{"formula": "MgCd2Se3", "sg": "Cc", "xc": "PET-OMat-S (machine-learned potential)", "volume of the unit cell (Z = 4) [Å³]": 692.6}
{"formula": "Li2PbIn", "sg": "Fm-3m", "xc": "PBE", "volume of the unit cell [Å³]": 343.3, "number of formula units Z": 4}
{"formula": "HfGa2Al", "sg": "P-3m1", "xc": "r2SCAN", "volume of the unit cell [Å³]": 200.8, "number of atoms in the cell": 12, "volume per atom [Å³]": 16.73}
{"formula": "TiAl3-type Pd3In", "xc": "optB88-vdW", "volume of the unit cell (8 atoms) [Å³]": 131.2, "volume per atom [Å³]": 16.39}
{"formula": "cubic perovskite calcium zirconium oxide", "xc": "rev-vdW-DF2", "volume of the unit cell (Z = 1) [Å³]": 69.75}
{"formula": "MgPd5AlGa", "sg": "Fmm2", "xc": "r2SCAN", "volume of the unit cell [Å³]": 473.3, "number of formula units Z": 4}
{"formula": "Ag6Cr2O8BrCl", "sg": "P4mm", "xc": "PET-MAD-S 1.6+D3(BJ) (machine-learned potential)", "volume of the unit cell (18 atoms) [Å³]": 285.9}
{"formula": "Ge2Si3C5", "sg": "R3m", "xc": "optB88-vdW", "volume of the unit cell (hexagonal axes, 30 atoms) [Å³]": 370.4}
{"formula": "BiScO3", "sg": "P3m1", "xc": "PBEsol", "volume of the unit cell [Å³]": 65.66, "number of atoms in the cell": 5}
{"formula": "HfZrGeTiO8", "sg": "I-4", "xc": "r2SCAN+D3(BJ)-ATM", "volume of the unit cell (Z = 2) [Å³]": 247.0}
{"formula": "AuCuBi2O2S2", "sg": "P-4m2", "xc": "LDA", "volume of the unit cell (Z = 1) [Å³]": 131.0, "volume per atom [Å³]": 16.38}
{"formula": "TiCu3P2", "sg": "P4/nmm", "xc": "r2SCAN+rVV10", "volume of the unit cell (Z = 2) [Å³]": 158.6}
{"formula": "Nb4MnRu", "sg": "Pmma", "xc": "PBEsol", "volume of the unit cell [Å³]": 187.1, "number of atoms in the cell": 12}
{"formula": "LuTaAs2", "sg": "P6_3/mmc", "xc": "SevenNet-0 (machine-learned potential)", "volume of the unit cell [Å³]": 160.9, "number of atoms in the cell": 8, "volume per atom [Å³]": 20.11}
{"formula": "MnCrF5", "sg": "C2/c", "xc": "r2SCAN+U", "volume of the unit cell [Å³]": 362.0, "number of formula units Z": 4, "volume per atom [Å³]": 12.93}
{"formula": "Sr2Bi2O2Te3", "sg": "C2/m", "xc": "r2SCAN", "volume of the unit cell (Z = 2) [Å³]": 515.8}
{"formula": "magnesium tungsten oxide", "sg": "P2_12_12", "xc": "r2SCAN+rVV10", "volume of the unit cell (Z = 2) [Å³]": 130.0}
{"formula": "MgZr2Zn", "sg": "P4mm", "xc": "HSE06", "volume of the unit cell [Å³]": 83.31, "number of formula units Z": 1, "volume per atom [Å³]": 20.83}
{"formula": "lead(II) telluride", "sg": "P6_3/mmc", "xc": "PBEsol", "volume of the unit cell (Z = 2) [Å³]": 135.7}
{"formula": "In2S2BrI", "sg": "Pmm2", "xc": "PET-OMat-S+D3(BJ) (machine-learned potential)", "volume of the unit cell [Å³]": 170.3, "number of formula units Z": 1, "volume per atom [Å³]": 28.38}
{"formula": "CdIn2GeAs4", "sg": "I-42m", "xc": "r2SCAN+rVV10", "volume of the unit cell [Å³]": 424.2, "number of atoms in the cell": 16, "volume per atom [Å³]": 26.51}
{"formula": "Ni7ZnP2", "sg": "I4/mmm", "xc": "r2SCAN", "volume of the unit cell (20 atoms) [Å³]": 227.6}
{"formula": "Ca3La2Pb3", "sg": "P6_3/mcm", "xc": "r2SCAN", "volume of the unit cell [Å³]": 561.1, "number of formula units Z": 2, "volume per atom [Å³]": 35.07}
{"formula": "Sc5Pd2Pt", "sg": "I4/mcm", "xc": "r2SCAN", "volume of the unit cell [Å³]": 640.0, "number of formula units Z": 4, "volume per atom [Å³]": 20.00}
{"formula": "PdSn4", "sg": "Ccce", "xc": "PBEsol", "volume of the unit cell (Z = 4) [Å³]": 471.2, "volume per atom [Å³]": 23.56}
{"formula": "Mn6CoIr", "sg": "I4/mmm", "xc": "r2SCAN", "volume of the unit cell (Z = 2) [Å³]": 215.5}
{"formula": "Ba3Pb5S8", "sg": "R-3m", "xc": "r2SCAN+rVV10", "volume of the unit cell (hexagonal axes) [Å³]": 1372, "number of atoms in the cell": 48}
{"formula": "InAlO3", "sg": "C2/c", "xc": "r2SCAN", "volume of the unit cell [Å³]": 469.6, "number of formula units Z": 8, "volume per atom [Å³]": 11.74}
{"formula": "lithium barium orthosilicate", "sg": "I-42m", "xc": "r2SCAN", "volume of the unit cell [Å³]": 197.1, "number of formula units Z": 2}
{"formula": "RaTl2Bi2Se2", "sg": "R-3m", "xc": "r2SCAN+rVV10", "volume of the unit cell (hexagonal axes, 21 atoms) [Å³]": 736.5}
{"formula": "CuAsSe2", "sg": "Pna2_1", "xc": "HSE06", "volume of the unit cell (Z = 4) [Å³]": 389.2}
{"formula": "Ti2Pt2GeSi", "sg": "R3m", "xc": "WC", "volume of the unit cell (hexagonal axes, 18 atoms) [Å³]": 308.1}